Computed values

Task: estimate the PBE+U result for YW2VO8 (P2/c).
Answer: unit cell volume 298.8 Å³ and number of atoms in the cell 24

Q: What does DFT-r2SCAN give for CrMnP (P-62m)?
A: The unit cell volume is 117.8 Å³ and the number of atoms in the cell is 9.

Task: estimate the rigid-ion Morse (force field) result for TiO2(B) (remark: doubtful: it relaxed to a cell whose proportions differ from the given one's by over 8%).
Answer: unit cell volume (Z = 8) 294.1 Å³

Q: What does DFT (LDA) give for Mo2P2O (R-3m, #166)?
A: The unit cell volume (hexagonal axes, 15 atoms) is 260.1 Å³ and the volume per atom is 17.34 Å³.

Q: What does rVV10 give for Ta2MoS5Se (Cm, #8)?
A: The unit cell volume is 357.8 Å³ and the number of atoms in the cell is 18.

Q: What does DFT-PBEsol give for HfCu3S4 (P-43m, #215)?
A: The unit cell volume is 162.5 Å³, the number of atoms in the cell is 8 and the volume per atom is 20.31 Å³.

Q: What does PET-OMat-S (machine-learned potential) give for SnSi2Ge3 (I-4m2)?
A: The unit cell volume (Z = 2) is 292.6 Å³.

Q: What does DFT-r2SCAN give for Mg4AgCu (I422, #97)?
A: The unit cell volume (12 atoms) is 229.5 Å³.

Task: estimate the PET-OMat-S (machine-learned potential) result for Ba2Bi (I4/mmm, #139).
Answer: unit cell volume (12 atoms) 557.3 Å³

Task: estimate the DFT-PBEsol result for HfZr3Mo2Ge4 (Amm2, #38).
Answer: unit cell volume 346.9 Å³, number of formula units Z 2 and volume per atom 17.34 Å³

Q: What does DFT-PBEsol give for PtPbBiO6 (P312)?
A: The unit cell volume is 126.0 Å³, the number of atoms in the cell is 9 and the volume per atom is 14.01 Å³.

Q: What does DFT (LDA) give for LaTaO4 (P2/c)?
A: The unit cell volume (Z = 2) is 158.9 Å³ and the volume per atom is 13.24 Å³.